r²SCAN+D3(BJ) run on trigonal ReW3S4Se4 (#156) finished: unit cell volume = 229.6 Å³, number of atoms in the cell = 12
HSE06+D3 run on (NH4)8IrO4(IO4)7 (P-4) finished: unit cell volume = 889.6 Å³, number of formula units Z = 1
DFT-r2SCAN run on Ba24Sr11YbO36 (Pmm2) finished: unit cell volume = 1423 Å³, number of formula units Z = 1
PBE+D3(BJ) run on monoclinic In3PAsSb (#8) finished: unit cell volume = 718.1 Å³, number of atoms in the cell = 24
DFT-PBE run on tetragonal BiCuOTe (#129) finished: unit cell volume (Z = 2) = 162.1 Å³
DFT-r2SCAN run on Ca2Au2Zn (P4/mbm) finished: unit cell volume = 233.2 Å³, number of formula units Z = 2
MACE-MPA-0 (machine-learned potential) run on monoclinic Al4PtIr (#12) finished: unit cell volume (12 atoms) = 175.1 Å³
PET-OMat-S+D3(BJ) (machine-learned potential) run on monoclinic HgCd3Se4 (#8) finished: unit cell volume = 463.0 Å³, number of formula units Z = 2
PET-OMAD-S (machine-learned potential) run on monoclinic Zn2Mg2SSe3 (#8) finished: unit cell volume = 373.9 Å³, number of formula units Z = 2
r²SCAN+U run on Ruddlesden–Popper Cr3Sr4O10 finished: unit cell volume = 405.6 Å³, number of formula units Z = 2
DFT-r2SCAN run on orthorhombic HgCu2SiSe2Te2 (#42) finished: unit cell volume = 808.8 Å³, number of atoms in the cell = 32, volume per atom = 25.28 Å³
DFT-PBE run on NaFeF3 (Cmcm) finished: unit cell volume = 245.6 Å³, number of formula units Z = 4
r²SCAN0 run on rhombohedral NbTi7Zn8F48 (#148) finished: unit cell volume (hexagonal axes) = 2536 Å³, number of formula units Z = 3
DFT-r2SCAN run on VWSi4 (C2/m) finished: unit cell volume = 156.1 Å³, number of atoms in the cell = 12
DFT (LDA) run on tetragonal AgRhCa2N (#123) finished: unit cell volume (Z = 1) = 89.86 Å³, volume per atom = 17.97 Å³
DFT-r2SCAN run on La4InAl3 (Amm2) finished: unit cell volume = 440.2 Å³, number of formula units Z = 2
DFT-PBEsol run on RbAgCl3 (C2/c) finished: unit cell volume = 599.6 Å³, number of atoms in the cell = 20
r²SCAN+rVV10 run on rhombohedral SmK3Br6 (#146) finished: unit cell volume (hexagonal axes, 30 atoms) = 1128 Å³
DFT-HSE06 run on tetragonal CrV3 (#123) finished: unit cell volume (4 atoms) = 50.09 Å³, volume per atom = 12.52 Å³
DFT (LDA) run on AlN (Fm-3m) finished: unit cell volume (Z = 4) = 64.76 Å³
MEAM (force field) run on orthorhombic Pt3Mo (#59) finished: unit cell volume (8 atoms) = 119.1 Å³
r²SCAN+rVV10 run on tetragonal CeNF (#129) finished: unit cell volume = 86.88 Å³, number of formula units Z = 2
DFT (LDA) run on PtS (P42/mmc) finished: unit cell volume = 71.83 Å³, number of formula units Z = 2
DFT (LDA) run on monoclinic Zn2Cd2Se3Te (#5) finished: unit cell volume (16 atoms) = 413.5 Å³
HISS run on monoclinic Ga2InBSb3P (#8) finished: unit cell volume = 395.7 Å³, number of atoms in the cell = 16
DFT (LDA) run on monoclinic In5Sb2As3 (#5) finished: unit cell volume (20 atoms) = 599.1 Å³
revPBE run on magnesite (MgCO3) (#167) finished: unit cell volume (hexagonal axes) = 299.4 Å³, number of formula units Z = 6, volume per atom = 9.980 Å³
MACE-MPA-0 (machine-learned potential) run on trigonal HfTi2CN2 (#156) finished: unit cell volume (Z = 1) = 63.33 Å³
DFT-r2SCAN run on hexagonal Sn4GaZnCo6 (#191) (remark: doubtful) finished: unit cell volume (12 atoms) = 197.2 Å³
DFT-r2SCAN run on galena (PbS) finished: unit cell volume (8 atoms) = 213.3 Å³
optB88-vdW run on trigonal MoSnS3Se (#156) finished: unit cell volume (6 atoms) = 130.1 Å³, volume per atom = 21.69 Å³
r²SCAN+rVV10 run on rhombohedral InPdCa2 (#160) finished: unit cell volume (hexagonal axes, 12 atoms) = 310.7 Å³